Crystal & Symmetry & Theory & Remark & Conduction-band effective mass [m_e] \\
\hline
chalcopyrite magnesium silicon arsenide & - & GGA-PBEsol & - & 0.35 \\
triclinic MgGa2Te3Se & P1, #1 & rev-vdW-DF2 & doubtful & 0.16 \\
tetragonal calcium cobalt hydride (Ca2CoH5) & I4mm, #107 & r²SCAN & - & 0.94 \\
tetragonal yttrium orthotantalate (YTaO4) & I-4m2, #119 & SCAN & doubtful & 0.50 \\
orthorhombic ordered Sr0.25Ca0.75Te & Cmmm, #65 & r²SCAN+rVV10 & - & 0.38 \\
rhombohedral zinc gallium scandium oxide (Zn2Ga3ScO8) & R-3m, #166 & LDA & - & 0.26 \\
cubic K3SeF & Pm-3m, #221 & SCAN & - & 0.31 \\
CdThBr6 & R-3 & r²SCAN+rVV10 & - & 1.50 \\
rhombohedral ordered TiPdGe0.5Si0.5 & R3m, #160 & r²SCAN & - & 1.18 \\
triclinic C4H11N9O8 & P-1, #2 & r²SCAN+rVV10 & - & 38.00 \\
triclinic ordered Sn0.25Ge0.25Si0.5O2 & P1, #1 & GGA-PBEsol & - & 0.69 \\
monoclinic barium antimonide (BaSb3) & P21/c, #14 & vdW-DF-C09 & doubtful: the gap is so narrow that the bands may be inverted & 1.51 \\
W3Te5O & Cm & r²SCAN+rVV10 & doubtful & 0.73 \\
monoclinic Pb6S2Se3Te & P2/m, #10 & r²SCAN & doubtful & 0.15 \\
tetragonal Al3P2As & P-4m2, #115 & r²SCAN & doubtful & 0.34 \\
triclinic RbZnBP2O8 & P-1, #2 & r²SCAN & - & 0.57 \\
FrLiMgTe2 & I-4m2 & GGA-PBEsol & - & 0.18 \\
BiTiWO6 & C2 & r²SCAN+U & - & 1.20 \\
rhombohedral Cm2SeF4 & R-3m, #166 & r²SCAN & - & 31.00 \\
rhombohedral CaGeTe2 & R-3m, #166 & mTASK & - & 0.27 \\
monoclinic C14H16N2 & P21/c, #14 & r²SCAN+rVV10 & - & 3.90 \\
MgHgS2 & P21/m & HSEsol & - & 0.23 \\
tetragonal Tl2SBr5Cl & I4mm, #107 & r²SCAN & - & 0.39 \\
monoclinic Fe3OF5 & Pm, #6 & r²SCAN+U & - & 38.00 \\